## orthorhombic MnSr₂O₃ (Pnma, No. 62)
r2SCAN+U results
conventional cell volume (24 atoms): 368.6 Å³

## monoclinic ZnLi₂SiS₄ (Pc, No. 7)
r²SCAN results
conventional cell volume (16 atoms): 310.9 Å³
volume per atom: 19.43 Å³

## tetragonal Al₁₀AgCuNb₂Ta₂ (I4/mmm, No. 139)
PBE results
conventional cell volume (Z = 2): 519.6 Å³

## monoclinic Pb₆S₅Te (C2/m, No. 12)
B1WC results
conventional cell volume: 643.3 Å³
number of atoms in the cell: 24
volume per atom: 26.81 Å³